* Ti$_{2}$MgO$_{3}$ (space group R$\bar{3}$m): r2SCAN magnetic moment per atom 0.0 μB/atom
* KNa2VO4 (space group I-42m): r2SCAN magnetic moment per atom 0.0 μB/atom
* D022 Ga$_{3}$Hf (space group I4/mmm): r2SCAN magnetic moment per atom 0.0 μB/atom
* PtTh$_{2}$Si$_{3}$ (space group P6/mmm): r2SCAN magnetic moment per atom 0.0 μB/atom
* wurtz-kesterite SnCoLi$_{2}$S$_{4}$: r2SCAN magnetic moment per atom 0.0 μB/atom
* ScNiPd4H4 (space group Cmmm): r2SCAN magnetic moment per atom 0.0 μB/atom
* C2I13Cl5 (space group P1): r2SCAN+D4 magnetic moment per atom 0.0 μB/atom
* Co$_{2}$KCsO$_{4}$ (space group P1): r2SCAN magnetic moment per atom 0.0 μB/atom